Within r2SCAN and r2SCAN+rVV10, AgGaSnSe4 in I-4, tetragonal is found to have a refractive indices for light polarised (across c) of 2.740 and a refractive indices for light polarised (along c) of 2.788.
Within vdW-DF-cx, MgZn4S3Se2 in R3m, rhombohedral is found to have a volume of 22.0 Å³ per atom.
Within r2SCAN+rVV10, Cu(100) (Fm-3m) deposited on AsS2(100) (P21) (remark: this method failed a lab check: work of separation) is found to have a work of separation of 1.40 J/m².
Within r2SCAN+D3(BJ), Hf2TaMoS4Se4 in C2/m, monoclinic (remark: not the ground state) is found to have a volume of 22.4 Å³ per atom.
SnSi5 in I-4m2, tetragonal was studied in GFN1-xTB (tight binding), where its elastic constant C44 equals 42.09 GPa, its Poisson's ratio (Hill average) equals 0.302, its Vickers hardness (empirical estimate) equals 5.567 GPa, its longitudinal speed of sound in a polycrystal equals 6.518 km/s, its transverse speed of sound in a polycrystal equals 3.468 km/s and its elastic Debye temperature equals 403.4 K.
Ba3Ru2O9 in R-3c was studied in r2SCAN, where its resistivity times mean free path along worst axis equals 149 ×10⁻¹⁶ Ω m² and its spin polarisation of current equals 100 %.
Within r2SCAN+rVV10, Eu4AsSe3 in I4/mmm is found to have a colour CIELAB (L*) of 54, a colour CIELAB (a*) of 0.00, a colour CIELAB (b*) of -3 and a colour CIELAB (C*) of 3.
Within r2SCAN, YAgPb in P-62m, hexagonal is found to have a reflectance (450 nm) of 56 %, a reflectance (550 nm) of 52 %, a reflectance (633 nm) of 50 % and a reflectance (650 nm) of 49 %.